First-principles data

AlGaLaZn2 (No. 44) | LDA | conventional cell volume (Z = 2): 186.0 Å³
Ag2P2Te3S3 (Cm) | PET-OMat-S (machine-learned potential) | conventional cell volume: 533.6 Å³ | number of atoms in the cell: 20
P2O5 (C2/m) | r²SCAN+rVV10 | conventional cell volume: 342.7 Å³ | number of atoms in the cell: 28
Bi2OPb4 (No. 139) | MACE-MPA-0 (machine-learned potential) | conventional cell volume: 419.9 Å³ | number of atoms in the cell: 14
Sn3Ta2NbSe3S3 (P63) | r²SCAN+rVV10 | conventional cell volume (Z = 2): 534.0 Å³ | volume per atom: 22.25 Å³
Fe3GeMn2 (No. 194) | HSE06 | conventional cell volume: 173.4 Å³ | number of formula units Z: 2
Pt3RhAl4 (Im-3m) | SOGGA | conventional cell volume: 223.1 Å³ | number of formula units Z: 2
wurtzite InSb | LDA | conventional cell volume: 135.0 Å³ | number of formula units Z: 2
Cd2Cl6Ge (No. 162) | r²SCAN+rVV10 | conventional cell volume (9 atoms): 224.8 Å³ | volume per atom: 24.98 Å³
GeN8Si3Sn2 (No. 6) | SevenNet-l3i5 (machine-learned potential) | conventional cell volume: 181.0 Å³ | number of formula units Z: 1
Ga3Y4Zn (No. 123) | BLYP | conventional cell volume (8 atoms): 191.0 Å³
B2Si2Y (No. 139) | r2SCAN | conventional cell volume (10 atoms): 132.3 Å³
Ga3Li (No. 221) | LDA | conventional cell volume: 61.95 Å³ | number of atoms in the cell: 4
Ga2S3 (Imm2) | PBEsol | conventional cell volume (Z = 2): 213.6 Å³
O4VW (No. 26) | r2SCAN | conventional cell volume: 139.0 Å³ | number of formula units Z: 2
Ga2Li2S3Te (No. 5) | MACE-MPA-0 (machine-learned potential) | conventional cell volume: 364.8 Å³ | number of formula units Z: 2